GdAuAl4Ge2 (R-3m)
functional: r²SCAN
elastic constant C11: 172 GPa
elastic constant C12: 63.6 GPa
elastic constant C13: 46.8 GPa
elastic constant C33: 160 GPa
elastic constant C44: 52.1 GPa
elastic constant C14: 11.8 GPa

monoclinic Rh1 Sn1 Te1 (P21/c, No. 14)
functional: r²SCAN
elastic constant C46: -21.4 GPa